Simulation summary

Compound & Space group & System & Functional & Result \\
\hline
cubic Ta₃Ir₃Sb₄ & I4̄3d, no. 220 & element: Sb & a learned potential, harmonic, on a structure that the potential relaxed and DFT didn't & ω_upper/ω_lower of the lowest phonon gap (MLIP, 1 if none) 1; zero-point energy from a machine-learned potential 25.0 meV atom⁻¹; vibrational entropy at 298 K by a learned potential 390 J/(mol K); average vibrational frequency of Sb from a machine-learning potential 158 1/cm; √⟨u²⟩ per Cartesian direction for Sb at T = 298 K (machine-learned force field) 0.076 Å \\
cubic lithium orthoplumbate (Li4PbO4) & P4̄3m, no. 215 & - & a learned potential, harmonic, on a structure that the potential relaxed and DFT didn't & ω_upper/ω_lower of the lowest phonon gap (MLIP, 1 if none) 1.61; zero-point energy from a machine-learned potential 75.6 meV atom⁻¹; vibrational entropy at 298 K by a learned potential 143.1 J/(mol K) \\
orthorhombic HfGeSi & Cmcm, no. 63 & element: Ge & PET-OMAD, harmonic (on a structure that the potential relaxed and DFT didn't) & ω_upper/ω_lower of the lowest phonon gap (MLIP, 1 if none) 1; zero-point energy from a machine-learned potential 35.5 meV atom⁻¹; vibrational entropy at 298 K by a learned potential 91.8 J/(mol K); lattice specific heat Cv at 298 K (harmonic phonons, ML potential) 69.0 J/(mol K); average vibrational frequency of Ge from a machine-learning potential 179 1/cm; √⟨u²⟩ per Cartesian direction for Ge at T = 298 K (machine-learned force field) 0.078 Å \\
cubic La₃Au₃Sb₄ & I4̄3d, no. 220 & element: Sb & a learned potential, harmonic, on a structure that the potential relaxed and DFT didn't & ω_upper/ω_lower of the lowest phonon gap (MLIP, 1 if none) 1.09; zero-point energy from a machine-learned potential 20.1 meV atom⁻¹; vibrational entropy at 298 K by a learned potential 432 J/(mol K); average vibrational frequency of Sb from a machine-learning potential 120 1/cm; √⟨u²⟩ per Cartesian direction for Sb at T = 298 K (machine-learned force field) 0.079 Å \\
HfRhSi & P-62m & - & a learned potential, harmonic, on a structure that the potential relaxed and DFT didn't & ω_upper/ω_lower of the lowest phonon gap (MLIP, 1 if none) 1.07; zero-point energy from a machine-learned potential 38.4 meV atom⁻¹; vibrational entropy at 298 K by a learned potential 90.9 J/(mol K) \\
monoclinic YSb₃F₁₂ & Cm, no. 8 & - & PET-MAD, harmonic (on a structure that the potential relaxed and DFT didn't) & ω_upper/ω_lower of the lowest phonon gap (MLIP, 1 if none) 1.02; zero-point energy from a machine-learned potential 45.4 meV atom⁻¹; vibrational entropy at 298 K by a learned potential 450 J/(mol K); lattice specific heat Cv at 298 K (harmonic phonons, ML potential) 347 J/(mol K) \\
Li4Fe2Zr2O9 & Cmmm & - & a learned potential, harmonic, on a structure that the potential relaxed and DFT didn't & ω_upper/ω_lower of the lowest phonon gap (MLIP, 1 if none) 1; zero-point energy from a machine-learned potential 69.4 meV atom⁻¹; vibrational entropy at 298 K by a learned potential 282 J/(mol K) \\
rhombohedral RbLaO₂ & R3̄m, no. 166 & - & PET-MAD, harmonic, on a structure that the potential relaxed and DFT didn't & ω_upper/ω_lower of the lowest phonon gap (MLIP, 1 if none) 1.04; zero-point energy from a machine-learned potential 36.1 meV atom⁻¹; vibrational entropy at 298 K by a learned potential 130.8 J/(mol K) \\
trigonal LaNi₅H₄ & P3m1, no. 156 & element: H & PET-MAD, harmonic (on a structure that the potential relaxed and DFT didn't) & ω_upper/ω_lower of the lowest phonon gap (MLIP, 1 if none) 1.06; zero-point energy from a machine-learned potential 102.8 meV atom⁻¹; vibrational entropy at 298 K by a learned potential 233 J/(mol K); lattice specific heat Cv at 298 K (harmonic phonons, ML potential) 158 J/(mol K); average vibrational frequency of H from a machine-learning potential 1159 1/cm; √⟨u²⟩ per Cartesian direction for H at T = 298 K (machine-learned force field) 0.167 Å \\
LiCaLaN2 & P3m1 & - & a learned potential, harmonic, on a structure that the potential relaxed and DFT didn't & ω_upper/ω_lower of the lowest phonon gap (MLIP, 1 if none) 1; zero-point energy from a machine-learned potential 52.2 meV atom⁻¹; vibrational entropy at 298 K by a learned potential 116.5 J/(mol K) \\
tetragonal nickel hydride (NiH) & P4₂/mmc, no. 131 & element: H & PET-OMat, harmonic (on a structure that the potential relaxed and DFT didn't) & ω_upper/ω_lower of the lowest phonon gap (MLIP, 1 if none) 3.1; zero-point energy from a machine-learned potential 124.4 meV atom⁻¹; vibrational entropy at 298 K by a learned potential 37.0 J/(mol K); lattice specific heat Cv at 298 K (harmonic phonons, ML potential) 26.6 J/(mol K); average vibrational frequency of H from a machine-learning potential 1178 1/cm; √⟨u²⟩ per Cartesian direction for H at T = 298 K (machine-learned force field) 0.154 Å \\
rhombohedral TiNb₈Ga & R3m, no. 160 & - & a learned potential, harmonic, on a structure that the potential relaxed and DFT didn't & ω_upper/ω_lower of the lowest phonon gap (MLIP, 1 if none) 1; zero-point energy from a machine-learned potential 29.4 meV atom⁻¹; vibrational entropy at 298 K by a learned potential 339 J/(mol K) \\